With r²SCAN, we obtain for Ba24 Mo1 O72 Te15 (P3m1, No. 156) a unit cell volume (112 atoms) of 1712 Å³ and a volume per atom of 15.29 Å³.